First-principles data

r2SCAN+U gives LiNpF6 in C2/m a site moments (Np) of 1.78 μB.
r2SCAN predicts that Sc6PdGe2 in P-62m has a site moments (Pd) of 0.09 μB and a site moments (Ge) of -0.06 μB.
r2SCAN+U gives HgPuV2O8 in C2/m a site moments (Pu) of 3.55 μB.
r2SCAN gives La5Ge2Te in I4/mcm a site moments (Ge) of -0.04 μB.
r2SCAN predicts that EuI3O9 in P2_1/c has a site moments (Eu) of 5.98 μB.
r2SCAN+U predicts that CuMg30VO32 in Pmmm has a site moments (V) of 1.52 μB.
r2SCAN+U predicts that Ni(O2)F in C222_1 has a site moments (Ni) of 1.52 μB, a site moments (O) of -0.22 μB and a site moments (F) of 0.05 μB.
r2SCAN+U predicts that NbVO4 in I4_1md has a site moments (Nb) of 0.04 μB and a site moments (V) of 1.52 μB.